Compound & Symmetry & Case & Method & Result \\
\hline
Ti$_{0.259}$Hf$_{0.741}$Se$_{2}$ & No. 164 & random substitutional alloy & HSE06 hybrid DFT & calculated E$_{g}$^SOC 0.66 eV; lowest direct bandgap E$_{g}$^dir at the computed k-points 2.19 eV \\
TlMg$_{4}$Te$_{30}$O$_{65}$ & No. 1 & - & HSE06 hybrid DFT & calculated E$_{g}$^SOC 2.41 eV \\